Calculated properties

Formula; Symmetry; Case; Method; Remark; Result
Sr2Pt5Si4; Fmmm, #69; -; r²SCAN; -; "Sr-site V_zz 3.05 ×10²¹ V/m²; (V_xx − V_yy)/V_zz at the Sr site 0.81; Sr quadrupolar coupling magnitude 22.5 MHz; highest Sr NQR frequency 3.54 MHz; Si-site V_zz -3.34 ×10²¹ V/m²; (V_xx − V_yy)/V_zz at the Si site 0.60"
Li2FeTi3O8; R3m, #160; -; r²SCAN; -; net magnetic moment μ 0.00 Bohr magnetons per atom
Ca2SnTe3; Immm, #71; -; r2SCAN+rVV10; -; "mean on-site interatomic force constant (IFC) for Ca 61 N/m; mean on-site interatomic force constant (IFC) for Sn 43 N/m; mean on-site interatomic force constant (IFC) for Te 65 N/m"
Zr3O(0001) grown on MgO(100); -; -; r2SCAN+rVV10; -; "shortest interatomic distance across the interface 2.30 angstrom; dipole potential step across the interface 2.63 eV"
ScMoB2; Amm2; -; LDA (VWN); -; "DOS within ~0.2 eV of E_F 0.388 states/eV per atom; mean magnitude of the group velocity on the Fermi surface 4.206 10⁵ m/s"
CsRb2InCl6; R3, #146; -; PBEsol; -; electron effective mass 0.68 m0
a-InPO4 deposited on GaN; -; -; dielectric-dependent PBE0; a learned potential made the glass; calculated insulator band gap 5.99 eV
diamond (carbon); -; In at a substitutional site; r2SCAN with HSE06 band edges; -; "number of unpaired electrons (q = +1) 2; number of unpaired electrons (q = 0) 1; number of unpaired electrons (q = -1) 0.00"